First-principles data

crystal; symmetry; theory; shear modulus μ [GPa]; Young's modulus E [GPa]; negative ratio of transverse to axial strain; mass density [g cm⁻³]; bulk modulus (K) [GPa]; elastic anisotropy index Aᵁ
Ca3Rh2As4; C2/m; r²SCAN; 21.2; 57.1; 0.35; 5.55; 60.6; 9.2